Computed values

| formula | space group | case | theory | remark | result |
|---|---|---|---|---|---|
| Pb2ZrSnO6 (lead zirconium tin oxide) | P4/mmm | - | MS1 | - | calculated direct gap Eg,dir 2.697 eV |
| Rb3SO4F | P-43m | - | r2SCAN | - | calculated direct gap Eg,dir 5.345 eV |
| In2Al3As3P2 | Imm2 | 8 GPa | HSE06 | - | calculated direct gap Eg,dir 1.836 eV |
| Cd4Pb2SSe5 | P3m1 | in the Cd4Hg2SSe5 lattice | PBE0+SOC | - | calculated direct gap Eg,dir 2.294 eV |
| Cu2HOCl | P4mm | - | evGW0@r2SCAN | - | calculated direct gap Eg,dir 1.911 eV |
| BaZn2As2 (barium zinc arsenide) | P-3m1 | - | HSE06 | - | calculated direct gap Eg,dir 0.814 eV; median optical transition energy E_med 3.824 eV |
| In2Al5As4Sb3 | R3m | - | rSCAN | doubtful: the gap is so narrow that the bands may be crossed or inverted | calculated direct gap Eg,dir 0.106 eV |
| CaMn2O5 (calcium manganese oxide) | Pmmn | +1% uniaxial deformation along [001] | M06-SX | - | calculated direct gap Eg,dir 2.305 eV; largest on-site spin moment 2.986 μB |
| MgCdZn2Te4 (magnesium cadmium zinc telluride) | Amm2 | - | DD-RSH-CAM | - | calculated direct gap Eg,dir 2.481 eV |
| Na3YO3 (sodium yttrium oxide) | Pm-3m | - | HSE06 | - | calculated direct gap Eg,dir 3.187 eV; reciprocal of the direction-averaged inverse hole effective mass 0.761 m_0 |
| Y6ScInN8 (yttrium scandium indium nitride) | P2/m | -1% equibiaxial strain in (100) | HSE06 | - | calculated direct gap Eg,dir 1.448 eV |
| CdGa4As4Se | R3m | +1% uniaxial deformation along [11-20] | HSE06 | - | calculated direct gap Eg,dir 1.119 eV; energy difference ΔE with respect to the unstrained lattice 0.726 meV atom⁻¹; uniaxial stress (tension positive) 0.955 GPa |